LDA gives α-lead(II) oxide a volume of the unit cell of 75.67 Å³, a number of atoms in the cell of 4 and a volume per atom of 18.92 Å³.
r2SCAN+rVV10 predicts that Ra₂Ca₂Bi₂O in I4/mmm, no. 139 has a volume of the unit cell of 456.5 Å³ and a number of formula units Z of 2.